Calculated properties

compound	symmetry	functional	result
BiO$_{8}$Se$_{2}$V	#14	MS2	unit cell volume (Z = 8) 1332 Å³; volume per atom 13.87 Å³
AtS$_{4}$V	#2	r2SCAN+rVV10	volume of the unit cell 312.6 Å³; number of atoms in the cell 12; volume per atom 26.05 Å³
Co$_{2}$O$_{6}$Sr$_{3}$	#12	r2SCAN+U	unit-cell volume (Z = 2) 299.4 Å³
rhombohedral antimony	-	SevenNet-l3i5 (machine-learned potential)	cell volume V (hexagonal axes) 192.5 Å³; number of atoms in the cell 6; volume per atom 32.09 Å³
S$_{3}$Te$_{2}$Zn$_{5}$	#139	PET-OMat-S (machine-learned potential)	unit cell volume (20 atoms) 411.0 Å³
zincblende cadmium sulphide	-	Stillinger-Weber (force field)	volume of the unit cell (8 atoms) 198.7 Å³; volume per atom 24.83 Å³
BaY2Se3	P-3m1	MACE-MPA-0 (machine-learned potential)	conventional cell volume 166.8 Å³; number of formula units Z 1
rock-salt PbTe	Fm-3m	PBE	cell volume 283.5 Å³; number of atoms in the cell 8
Au$_{11}$Bi$_{3}$	#71	r2SCAN	unit cell volume 578.2 Å³; number of atoms in the cell 28
AsSe$_{2}$Te	#1	r2SCAN+D4	unit-cell volume 269.0 Å³; number of formula units Z 2; volume per atom 33.62 Å³
Cd$_{5}$STe$_{5}$Zn	#25	Stillinger-Weber (force field)	volume of the conventional unit cell (Z = 1) 376.4 Å³
Cs$_{2}$GeMg	#63	r2SCAN	unit cell volume 685.1 Å³; number of atoms in the cell 16; volume per atom 42.82 Å³
Ag$_{2}$GeHgSe$_{4}$	#31	r2SCAN+rVV10	unit-cell volume (Z = 2) 416.0 Å³
KCaBrI2	P21/m	PBEsol	unit cell volume (Z = 2) 400.3 Å³; volume per atom 40.03 Å³
La2CoNi	R3m	PBE	cell volume (hexagonal axes) 312.0 Å³; number of formula units Z 3
Al$_{20}$MoO$_{48}$Y$_{11}$	#22	r2SCAN	unit cell volume 3434 Å³; number of formula units Z 4